Al2Se3 in Cc, Ti on Al's site, site 4a at 0 0.07 0
functional: r2SCAN with HSE06 band edges
transition level above valence band (+1/0): 0.78 eV
transition level below conduction band (+1/0): 2.11 eV
transition level above valence band (0/-1): 2.17 eV
transition level below conduction band (0/-1): 0.72 eV

Rh4Sn3Sb in Pm, neutral Sn interstitial, 32-atom cell
functional: DFT-PBEsol
remark: doubtful: a label or description may not fit the structure that was computed
density of states within about 0.4 eV of the Fermi level: 0.419 states/eV per atom

HfMo5 in Cmmm
functional: DFT-r2SCAN
formation energy: -0.03 eV/atom

Pd2Ge in I4/mmm, (101) surface, 13.3 Å film
functional: DFT (LDA)
density of states within about 0.2 eV of the Fermi level: 0.298 states/eV per atom

In2GeS4 in Pnma, N_S, Wyckoff position 4c at (0.09, 0.25, 0.45), growth conditions giving the defect its lowest formation energy
functional: r2SCAN with HSE06 band edges
formation energy with Fermi level at valence band top (charge +1): 2.19 eV
formation energy with Fermi level at valence band top (charge 0): 2.55 eV
formation energy with Fermi level at valence band top (charge -1): 2.95 eV

BaPtP in P21/c
functional: r2SCAN+rVV10
plasma frequency: 0.74 eV
rms Fermi velocity: 3.41 ×10⁵ m/s
resistivity times mean free path: 323 ×10⁻¹⁶ Ω m²
lowest plasma frequency: 0.25 eV
highest plasma frequency: 0.91 eV
resistivity times mean free path along best axis: 212 ×10⁻¹⁶ Ω m²

triclinic cupric tungstate in P-1, Sc_W, 1 out of 4
functional: SOGGA
remark: not the ground state; doubtful: it includes the strain energy of another functional's geometry
substitution energy: 0.72 eV

Sr2Bi2O2S3 in C2/m
functional: DFT-PBEsol
lowest optical phonon at the zone centre (negative if imaginary): 54.68 cm⁻¹
mean electronic relative permittivity: 8.153
long-wavelength refractive index (mean over directions): 2.855